Simulation summary

In3Al2P4As (Imm2) by PET-OMat-S (machine-learned potential) → unit-cell volume 491.1 Å³, number of formula units Z 2
lithium gallate (P4/nmm) by r²SCAN → cell volume 76.40 Å³, number of atoms in the cell 8
MnPt5Ga4 (P4/mmm) by BEEF-vdW → cell volume V (10 atoms) 155.5 Å³, volume per atom 15.55 Å³
Zr4Ru3Si (Im-3m) by r²SCAN → volume of the unit cell 281.0 Å³, number of atoms in the cell 16
CsHf24Sb20Te8 (P-6m2) by r²SCAN+rVV10 → cell volume V 1523 Å³, number of atoms in the cell 53
Y3InO6 (R-3) by r²SCAN+rVV10 → unit cell volume (hexagonal axes) 862.8 Å³, number of atoms in the cell 60, volume per atom 14.38 Å³
Y3N2 (R-3m) by r²SCAN → conventional cell volume (hexagonal axes) 277.7 Å³, number of formula units Z 3
RuPtAl2 (P4/mmm) by r²SCAN → cell volume V 54.40 Å³, number of formula units Z 1, volume per atom 13.60 Å³